Calculated properties

We ran r2SCAN+rVV10 on orthorhombic K2TiO3 (Cmcm) and found that its total spin moment per formula unit is 0.00 μB. We ran r2SCAN+U on triclinic Ni3Mo2O8(SeO3) (P-1) and found that its net moment is 0.00 μB per formula unit. When triclinic Cu2Ga2W3MoO16 (P1) is calculated with HSE06 hybrid DFT, the magnetic moment is 0.00 μB/formula unit. When rhombohedral Fe5Co2Pt (R3m) is calculated with MVS (remark: another spin order may be lower), the total spin moment is 18.67 μB/formula unit.